DFT results

PET-MAD-S 1.6 (machine-learned potential) run on C3 Ge1 Pb3 Sn1 (No. 6) finished: unit cell volume (Z = 1) = 170.1 Å³